According to optB88-vdW, CsCl-type TmCd [Pm-3m] has an E_f of -0.33 eV/atom.
According to DFT-r2SCAN, tetragonal SrFeAgP [P4/nmm] has an E_f of -0.56 eV/atom.
At the DFT-r2SCAN level, tetragonal NaOsF₈ [P4/nmm] shows an E_f of -1.99 eV/atom.
According to SCAN+rVV10, monoclinic cadmium stannate [C2/m] (remark: doubtful: it includes the strain energy of another functional's geometry) has an E_f of -1.51 eV/atom.
According to r2SCAN+U, monoclinic BaPbCr₂O₅ [P2] has an E_f of -2.31 eV/atom.
At the r2SCAN+rVV10 level, monoclinic NbV₂Te₆ [C2/m] shows an E_f of -0.47 eV/atom.
According to PET-OMat-S (machine-learned potential), trigonal Hg₅PbS₃Se₃ [P3m1] has an E_f of -0.18 eV/atom.
According to DFT-r2SCAN, rhombohedral NiCu₃ [R-3m] has an E_f of 0.02 eV/atom.
At the DFT-r2SCAN level, monoclinic Ca₃Ce₂PaP₆ [C2/m] shows an E_f of -1.54 eV/atom.
At the MACE-MPA-0 (machine-learned potential) level, rhombohedral USn [R-3m] shows an E_f of 0.04 eV/atom.
According to DFT-r2SCAN, Rb2TlZrOF5 [I4mm] has an E_f of -3.10 eV/atom.
At the DFT-r2SCAN level, orthorhombic Mg₁₄CrSn [Amm2] shows an E_f of 0.01 eV/atom.